DFT results

r2SCAN run on Hf1 Mn1 Rh1 Zr1 in F-43m, #216 finished: shortest Hf–Mn bond length = 2.78 Å, shortest Hf–Rh bond length = 2.78 Å, shortest Zr–Mn bond length = 2.78 Å